First-principles data

Crystal, Space group, Functional, Remark, Result
Hf5N6Zr, "P2/m, no. 10", PET-OMat-S (machine-learned potential), -, cell volume 140.8 Å³; number of atoms in the cell 12
Ca3RhBi3, Pnma, DFT-r2SCAN, -, cell volume 841.1 Å³; number of formula units Z 4
BaSc15Te16, "P-3m1, no. 164", r2SCAN+rVV10, -, cell volume 846.4 Å³; number of atoms in the cell 32; volume per atom 26.45 Å³
Au2HgSiSTe2Se, Cm, PET-OMat-S (machine-learned potential), -, cell volume 462.3 Å³; number of formula units Z 2; volume per atom 28.89 Å³
Al, "Cmcm, no. 63", PET-OMAD-S (machine-learned potential), -, cell volume (4 atoms) 69.18 Å³
Co2InAlO6, Fdd2, r2SCAN+U, -, cell volume 817.6 Å³; number of atoms in the cell 80; volume per atom 10.22 Å³
HfS2Se2Zr, "Pm, no. 6", DFT (LDA), -, cell volume 131.3 Å³; number of atoms in the cell 6; volume per atom 21.88 Å³
MgZn3Se3Te, Pmm2, DFT-HSE06, -, cell volume 203.1 Å³; number of formula units Z 1; volume per atom 25.38 Å³
HgZn3Te4, Cm, DFT-PBEsol, -, cell volume 471.4 Å³; number of formula units Z 2
CsMnP, "P4/nmm, no. 129", DFT-PBE, -, cell volume (Z = 2) 204.7 Å³; volume per atom 34.11 Å³
RbMo2O4F5, Imm2, HSE06+D3, -, cell volume (24 atoms) 370.1 Å³
EuCoZn12, Fm-3c, PBE+U, -, cell volume 1812 Å³; number of atoms in the cell 112
Cs3KLi2(PO4)2, P21/m, DFT-r2SCAN, -, cell volume 544.3 Å³; number of formula units Z 2; volume per atom 17.01 Å³
SrCuCl4, I4/mcm, DFT-r2SCAN, not the ground state, cell volume 599.5 Å³; number of atoms in the cell 24
α-Ti, "P6_3/mmc, no. 194", MEAM (force field), -, cell volume (2 atoms) 35.21 Å³
chalcopyrite AgAlSe2, -, DFT-PBEsol, -, cell volume (16 atoms) 385.0 Å³
AlCu21Ir2, "P2/m, no. 10", DFT-HSE06, -, cell volume 294.0 Å³; number of formula units Z 1; volume per atom 12.25 Å³
GeSc2Te4, "I-4m2, no. 119", DFT-r2SCAN, -, cell volume 408.9 Å³; number of formula units Z 2; volume per atom 29.21 Å³
AuCaO2, "C2/m, no. 12", DFT-PBEsol, -, cell volume 220.2 Å³; number of atoms in the cell 16
Ge4Si5Sn, "R3m, no. 160", PET-OMAD-S (machine-learned potential), -, cell volume (hexagonal axes) 670.1 Å³; number of formula units Z 3
C8Si7Sn, "R3m, no. 160", DFT-PBEsol, -, cell volume (hexagonal axes) 528.2 Å³; number of formula units Z 3; volume per atom 11.00 Å³
NaInGeO4, I-4, SCAN+rVV10, -, cell volume 220.3 Å³; number of formula units Z 2
AlBaLaO4, "P2_12_12_1, no. 19", DFT-r2SCAN, -, cell volume (Z = 4) 418.6 Å³; volume per atom 14.95 Å³
RbAs4O6Br, P6/mmm, vdW-DF3-opt2, -, cell volume 220.2 Å³; number of atoms in the cell 12; volume per atom 18.35 Å³